| Compound | Symmetry | Method | Bulk modulus [GPa] |
|---|---|---|---|
| RbScCr₂O₈ | C2/m | r²SCAN | 25 |
| CaHg₂ | P6/mmm | r²SCAN | 46 |
| LaMgPd | Pnma | r²SCAN | 63 |
| LiGdO2 | Pnma | r²SCAN | 119 |
| K2HfNbO6 | Fm-3m | GGA-PBEsol | 170 |
| MoCoAs₂ | P6₃/mmc | r²SCAN | 171 |
| Ca₃Ga₂Al₄ | C2/m | r²SCAN | 50 |
| LaAgAl | C2/m | r²SCAN | 62 |
| K₄SiS₄ | P4₂/nmc | r2SCAN+rVV10 | 26 |
| V₄SiC₃ | P6₃/mmc | r²SCAN | 253 |
| Hf₂Ti₃Ni₂ | C2/m | r²SCAN | 136 |
| C₂₀H₁₄MnO₁₀ | P-1 | r2SCAN+rVV10 | 21 |
| CaMg₃Ni₈ | R3m | r²SCAN | 125 |
| ZrTiC₂ | R-3m | r²SCAN | 241 |
| MgScPt | Cmcm | PET-OMat-S (machine-learned potential) | 96 |
| Y6BiSb3As2 | C2/m | r2SCAN+rVV10 | 70 |